Formula; Symmetry; System; Method; Calculated smallest direct gap [eV]
lutetium copper oxide LuCuO₂; R3̄m, #166; -; HSE06; 4.121
GeSiO₄; I4₁md, #109; uniaxial [110] strain of -1%; evGW@r²SCAN; 6.763